{"formula": "GaOsNbMg", "sg": "F4̄3m", "xc": "LAK", "volume of the conventional unit cell [Å³]": 253.6, "number of formula units Z": 4}
{"formula": "Cd₄CaO₅", "sg": "I4/m", "xc": "DFT-r2SCAN", "cell volume V (20 atoms) [Å³]": 263.0}
{"formula": "AlPd₅Sc₆", "sg": "Cmmm", "xc": "DFT-r2SCAN", "unit cell volume (24 atoms) [Å³]": 436.8}
{"formula": "Co₂GeSi", "sg": "P4/mmm", "xc": "DFT-PBEsol", "unit cell volume [Å³]": 44.94, "number of formula units Z": 1, "volume per atom [Å³]": 11.24}
{"formula": "FeBa₁₂Si₃S₂₀", "sg": "Pm", "xc": "r²SCAN+rVV10", "unit-cell volume [Å³]": 966.2, "number of atoms in the cell": 36}
{"formula": "C₁₈H₁₄N₂O₂S₂", "sg": "P2₁/c", "xc": "rVV10", "cell volume (Z = 2) [Å³]": 741.8}
{"formula": "L12 TaRh3", "sg": "Pm-3m", "xc": "r²SCAN+D3", "cell volume V [Å³]": 56.96, "number of atoms in the cell": 4}
{"formula": "holmium oxide hydroxide", "sg": "R3m", "xc": "DFT-r2SCAN", "unit cell volume (hexagonal axes, 12 atoms) [Å³]": 150.7}
{"formula": "Rh8SnGe2", "sg": "Immm", "xc": "DFT-r2SCAN", "unit-cell volume (22 atoms) [Å³]": 323.8}
{"formula": "Sn₂AuPd₅", "sg": "P4/mmm", "xc": "DFT-PBEsol", "volume of the unit cell [Å³]": 128.2, "number of formula units Z": 1}
{"formula": "Al₂IrLa₈", "sg": "C2/m", "xc": "DFT-r2SCAN", "unit cell volume (22 atoms) [Å³]": 673.0}
{"formula": "Mn₃NiNd₄O₁₂", "sg": "P1̄", "xc": "r²SCAN+U", "volume of the unit cell (20 atoms) [Å³]": 234.0}
{"formula": "Ni₃LiNa₂O₈", "sg": "Pm", "xc": "r²SCAN+U", "unit cell volume [Å³]": 149.5, "number of atoms in the cell": 14}
{"formula": "TaHfSi₄", "sg": "P2/c", "xc": "DFT-PBEsol", "volume of the unit cell (12 atoms) [Å³]": 179.8}
{"formula": "dibismuth tetroxide", "sg": "I4₁/amd", "xc": "DFT-PBEsol", "volume of the unit cell (12 atoms) [Å³]": 210.7, "volume per atom [Å³]": 17.56}
{"formula": "Lu₂SI₂", "sg": "R3̄m", "xc": "r²SCAN+rVV10", "volume of the unit cell (hexagonal axes, Z = 3) [Å³]": 416.4}
{"formula": "Ag₃LiO₂", "sg": "Pn3̄m", "xc": "DFT-r2SCAN", "unit cell volume (12 atoms) [Å³]": 173.2}
{"formula": "PtZr₂Si₂", "sg": "Immm", "xc": "AM05", "cell volume V [Å³]": 166.2, "number of formula units Z": 2}
{"formula": "B2 RuAl", "xc": "DFT (LDA)", "unit cell volume (2 atoms) [Å³]": 25.83}
{"formula": "Ti₂S₃Te", "sg": "P3m1", "xc": "PBE+D3(BJ)", "unit-cell volume [Å³]": 119.9, "number of formula units Z": 1}
{"formula": "In₄AsSb₃", "sg": "Cm", "xc": "PET-MAD-S 1.6 (machine-learned potential)", "volume of the unit cell [Å³]": 531.3, "number of formula units Z": 2}
{"formula": "Ni2Ge", "sg": "P-62m", "xc": "DFT-PBEsol", "unit-cell volume (Z = 3) [Å³]": 103.8}
{"formula": "Zn₅Rh₆Ti", "sg": "Cmmm", "xc": "DFT-r2SCAN", "cell volume V (24 atoms) [Å³]": 322.8}
{"formula": "RuPd", "sg": "P4/mmm", "xc": "LAK", "volume of the conventional unit cell (Z = 1) [Å³]": 30.16}